Simulation summary

formula & symmetry & system & theory & result \\
\hline
monoclinic intermetallic Pt8AgAu & P2/m & - & r²SCAN & unit cell dimension a 4.821 Å; unit cell dimension b 2.776 Å; lattice parameter c 11.79 Å; mass density 19.82 g cm⁻³; average nearest-neighbor distance 2.776 Å; lattice angle β of the conventional cell 97.93 degrees \\
monoclinic PtTi4S8 (platinum titanium sulfide) & C2/m & - & r²SCAN & Im ε_inter at ħω = 3 eV 9.0; Im ε_inter at ħω = 5 eV 9.0 \\
triclinic MgCrO4·5H2O & P-1 & - & r²SCAN+rVV10 & ΔE_f -1.43 eV atom⁻¹ \\
Ba2Ti2O5 & P4/mmm & - & r²SCAN & shear modulus G 84 GPa; elastic modulus 208 GPa \\
orthorhombic intermetallic FeCoNi6 & Cmcm & -0.5% biaxial strain in the (010) plane & HSE & net spin moment 1.19 Bohr magnetons per atom \\
tetragonal BeZnSi2As4 & I-4 & temperature: 300 & HSE & HSE06 BTE lattice thermal conductivity κ_L in the best-conducting direction at 300 K 40.64 W/m-K; direction-averaged LTC in the isotopically pure limit at 300 K (phonon BTE at the HSE06 level) 41.37 W/m-K; 4ph share of the total scattering rate of heat-carrying phonons at 300 K (HSE06 phonon BTE) 8.7 %; κ-weighted median phonon MFP (HSE06, BTE, 300 K) 441.5 nm; lattice thermal conductivity along the a axis at 300 K from the Boltzmann transport equation with HSE06 40.64 W/m-K; κ_lat along the b axis at 300 K from the phonon Boltzmann equation in HSE06 40.64 W/m-K \\
monoclinic GdO2 (gadolinium oxide) & C2/m & - & r²SCAN & Néel temperature T_N 4.1 K; mean-field transition temperature T_MF 8.4 K; T_CW -16 K; bandwidth of the spin-wave dispersion 0.70 meV; maximum magnon velocity v_max 0.34 km/s; velocity of the slowest spin waves 0.08 km/s \\
triclinic K3Os(SO2)(CN)4·H2O(010) slab & P-1 & outermost layer ONH, subsurface H, from the bulk band edges & r²SCAN+rVV10 & E_vac − E_VBM 5.71 eV \\
hexagonal Zr5AuSb3 (zirconium gold antimonide) & P63/mcm & - & r²SCAN & Zr 4d PDOS at E_F (states/eV/Zr atom) 0.57; Au 5d PDOS at E_F (states/eV/Au atom) 0.096; Sb 5s PDOS at E_F (states/eV/Sb atom) 0.009; Sb 5p PDOS at E_F (states/eV/Sb atom) 0.074 \\
MgHfZn4 & P6/mmm & (0001) surface, ending in half a plane of Mg over 2 Zn & r²SCAN & tensile surface stress τ averaged over in-plane directions 0.1 N/m \\
cubic AgMgCr4Se8 (silver magnesium chromium selenide) & F-43m & - & r²SCAN & d ln M/d ln V 0.55; bulk modulus (K) 71.3 GPa \\
hexagonal NbMoSi (niobium molybdenum silicide) & P-62m & - & r²SCAN & niobium 4d occupation number per atom 4.2; band center ε_4d − E_F of occupied Nb states -2.61 eV; molybdenum 4d occupation number per atom 5.4; band center ε_4d − E_F of occupied Mo states -2.34 eV; silicon 3p occupation number per atom 2.8; band center ε_3p − E_F of occupied Si states -3.70 eV \\
monoclinic Ba3Se2Br2 & C2/m & - & r²SCAN+rVV10 & energy above the convex hull 108 meV/atom; cohesion energy 4.51 eV atom⁻¹; mass density 4.10 g cm⁻³ \\
orthorhombic Bi2FeSbO8 & Cmmm & - & r²SCAN+U & D(E_F) with spin-orbit interaction 0.22 per eV per atom \\
TiNb3N4 & Pm-3m & - & r²SCAN & average Bader charge of Ti 1.73 e; average Bader charge of Nb 1.89 e; average Bader charge of N -1.85 e \\
monoclinic La5Re2O12 (lanthanum rhenium oxide) & C2/m & - & r²SCAN & electron m* (∥ b) 2.7 m0; electron mass parallel to the a-axis 5.8 m0 \\